Calculated properties

Crystal	Space group	System	Theory	Change of the net moment by a vacancy [μB]
Pd₆Zn₂Si	P-62m, #189	neutral zinc-site vacancy	r²SCAN	0.00